{"compound": "In5Se8Zn", "space_group": "#216", "method": "r²SCAN+rVV10", "unit cell volume (Z = 4) [Å³]": 1446}
{"compound": "Ag4S5Te", "space_group": "#87", "method": "r²SCAN+rVV10", "conventional cell volume [Å³]": 381.8, "number of formula units Z": 2}
{"compound": "CrPt4", "space_group": "#87", "method": "r2SCAN", "remark": "not the ground state", "unit-cell volume [Å³]": 150.2, "number of atoms in the cell": 10}
{"compound": "Cs2InScSe4", "space_group": "#70", "method": "PBE", "volume of the conventional unit cell (64 atoms) [Å³]": 2559, "volume per atom [Å³]": 39.98}
{"compound": "In2Ga5N7", "space_group": "I-4m2", "method": "PET-OMAD-S (machine-learned potential)", "cell volume (Z = 2) [Å³]": 349.3}
{"compound": "GdO2Sc", "space_group": "#166", "method": "r2SCAN", "conventional cell volume (hexagonal axes) [Å³]": 208.6, "number of atoms in the cell": 12}
{"compound": "HfPd4Zr", "space_group": "#216", "method": "MACE-MPA-0 (machine-learned potential)", "unit-cell volume [Å³]": 418.5, "number of formula units Z": 4, "volume per atom [Å³]": 17.44}
{"compound": "Cs3GdI6", "space_group": "#148", "method": "PBE", "unit cell volume (hexagonal axes) [Å³]": 1853, "number of atoms in the cell": 30}